AgAlTeS (Cc, monoclinic), at 300 K | r2SCAN+rVV10 | grain-interior phonon thermal conductivity parallel to a at 100 nm grain size 0.77 W/mK | lattice thermal conductivity along the b axis within a single 100 nm grain 0.63 W/mK | lattice thermal conductivity along the c axis within a single 100 nm grain 0.95 W/mK
SrZnAs₂O₇ (P2₁/c, monoclinic), at 300 K | r²SCAN | grain-interior phonon thermal conductivity parallel to a at 100 nm grain size 1.9 W/mK | lattice thermal conductivity along the b axis within a single 100 nm grain 1.8 W/mK | lattice thermal conductivity along the c axis within a single 100 nm grain 1.6 W/mK
MoSeS (P6̄m2, hexagonal), at 300 K | r2SCAN+rVV10 | grain-interior phonon thermal conductivity parallel to a at 100 nm grain size 29 W/mK | lattice thermal conductivity along the b axis within a single 100 nm grain 29 W/mK | lattice thermal conductivity along the c axis within a single 100 nm grain 0.44 W/mK
K2AgSb (Cmcm), at 300 K | r2SCAN+rVV10 | grain-interior phonon thermal conductivity parallel to a at 100 nm grain size 0.74 W/mK | lattice thermal conductivity along the b axis within a single 100 nm grain 0.73 W/mK | lattice thermal conductivity along the c axis within a single 100 nm grain 1.0 W/mK
CsLuS2 (R-3m), at 300 K | r2SCAN+rVV10 | grain-interior phonon thermal conductivity parallel to a at 100 nm grain size 3.6 W/mK | lattice thermal conductivity along the b axis within a single 100 nm grain 3.6 W/mK | lattice thermal conductivity along the c axis within a single 100 nm grain 1.9 W/mK
NaBa₂AgO₄ (P4/mmm, tetragonal), at 600 K | r²SCAN | grain-interior phonon thermal conductivity parallel to a at 100 nm grain size 1.8 W/mK | lattice thermal conductivity along the b axis within a single 100 nm grain 1.8 W/mK | lattice thermal conductivity along the c axis within a single 100 nm grain 2.2 W/mK
Ca₂MgPtO₆ (P2₁/c, monoclinic), at 300 K | r²SCAN | grain-interior phonon thermal conductivity parallel to a at 100 nm grain size 3.6 W/mK | lattice thermal conductivity along the b axis within a single 100 nm grain 3.6 W/mK | lattice thermal conductivity along the c axis within a single 100 nm grain 4.0 W/mK
Ba₃Hf₂TiO₉ (P3̄m1, trigonal), at 300 K | r²SCAN | grain-interior phonon thermal conductivity parallel to a at 100 nm grain size 4.4 W/mK | lattice thermal conductivity along the b axis within a single 100 nm grain 4.4 W/mK | lattice thermal conductivity along the c axis within a single 100 nm grain 4.5 W/mK